When Li_Mg in β-MgSO4 is calculated with r2SCAN with HSE06 band edges (remark: further charges may be stable), the number of unpaired electrons per defect of charge 0 is 1 and the number of unpaired electrons per defect of charge -1 is 0.00.

We ran r²SCAN on MgNi2Cu3 (P6/mmm) and found that its Mg-site Vzz is 2.09 ×10²¹ V/m², its η of the EFG at Mg is 0.00, its magnitude of e²qQ/h at the Mg site is 10.1 MHz, its position of the highest-frequency peak in the magnesium NQR spectrum is 3.02 MHz, its Ni-site Vzz is -0.41 ×10²¹ V/m² and its η of the EFG at Ni is 0.00.

We ran r2SCAN+rVV10 on Ca5TeSe4 (#87) and found that its valence-band separation Ev1 − Ev2 is 0.00 eV.

When AgRuF6 (#148) is calculated with HSE, the electronic part of the relative permittivity (εel) is 3.38, the refr. index is 1.84, the birefringence is 0.089, the below-bandgap Fresnel reflectance is 0.087 and the electronic polarizability is 12.4 Å³ per formula unit.

We ran HSE06+D3 on a two-dimensional structure of RhSeI (#11) (1L) and found that its surface ionization energy is 5.80 eV.

We ran GGA-PBEsol on Sc3Cu (#71) and found that its average DOS within approximately ±0.2 eV of the Fermi level is 1.212 states/eV per atom and its Fermi-surface average of vF is 2.057 10⁵ m/s.

When Fe2VSe4 (#12) is calculated with r²SCAN, the Drude plasma frequency is 0.73 eV, the Fermi velocity vF (rms) is 1.36 ×10⁵ m/s, the ρ·λ is 143 ×10⁻¹⁶ Ω m², the lowest plasma frequency ωp is 0.35 eV, the largest intraband plasma frequency is 0.98 eV and the product of resistivity and electron mean free path along the most favourable axis is 96.4 ×10⁻¹⁶ Ω m².

When CaVB4 (#191) is calculated with r²SCAN, the Ca-site Vzz is -3.18 ×10²¹ V/m², the η of the EFG at Ca is 0.01, the magnitude of e²qQ/h at the Ca site is 3.14 MHz, the position of the highest-frequency peak in the calcium NQR spectrum is 0.673 MHz, the V-site Vzz is -0.92 ×10²¹ V/m² and the η of the EFG at V is 0.16.

When ScTi3C4 (#166) is calculated with r²SCAN, the bulk elastic modulus is 232 GPa.

When Sr3LuCrO6 (#167) is calculated with r2SCAN+U, the Néel point is 9.2 K, the magnetic transition temperature (MFA) is 25 K, the ΘCW is -29 K, the energy width of the spin-wave spectrum is 4.5 meV, the speed of the fastest magnons is 3.6 km/s and the lowest magnon propagation speed is 0.74 km/s.

When 2H-WSe2 is calculated with r2SCAN with spin–orbit coupling (remark: The undoped crystal's own electrons and holes change the coefficient by 10 μV/K or more up to 10¹⁸ per cm³ at 900 K, and the second set's often at heavier doping and lower temperature too. Those values hang on the gap, and on giving electrons and holes the same relaxation time. r2SCAN usually makes a gap too narrow. HSE06 gives these bands a gap of 1.40 eV), the a-axis electrical conductivity per relaxation time σ/τ of the undoped material at 600 K is 0.00031 ×10¹⁸ per Ω m s, the a-axis electrical conductivity per relaxation time σ/τ of the undoped material at 900 K is 0.020 ×10¹⁸ per Ω m s, the relaxation-time-normalized electrical conductivity of the undoped crystal parallel to the c axis at 600 K is 0.00025 ×10¹⁸ per Ω m s and the relaxation-time-normalized electrical conductivity of the undoped crystal parallel to the c axis at 900 K is 0.014 ×10¹⁸ per Ω m s.

We ran r²SCAN on GeTa(PO4)3 (#161) and found that its Tr(ε∞)/3 is 2.94.

When Rh3Pt4 (Immm) (at 8 GPa) is calculated with GGA-PBEsol, the average DOS within approximately ±0.2 eV of the Fermi level is 1.675 states/eV per atom.

We ran r2SCAN+rVV10 on CaSbF5 (#63) and found that its modulus of elasticity in shear is 28 GPa and its E-modulus is 73 GPa.

When SrCaSi (#129) is calculated with r2SCAN shifted to the HSE06 gap, the real part of the refractive index at 589 nm with the electric field perpendicular to c is 3.23 and the refractive index at 589 nm for light polarized along c is 3.26.

We ran r²SCAN on the (101) surface of CaPtAl (#62) (top layer Ca, then Pt) and found that its surface energy γ is 0.84 J/m².